DFT results

AgHgF3 (Pm-3m)
functional: SCAN
unit cell volume (5 atoms): 88.41 Å³